DFT results

a-Ni57Fe33B10 was studied in r2SCAN (remark: a learned potential made the glass), where its density d equals 8.24 g/cm3.